Calculated properties

## AgF₈Hg₂Tl (Pmmm, No. 47)
r²SCAN results
volume: 14 Å³ per atom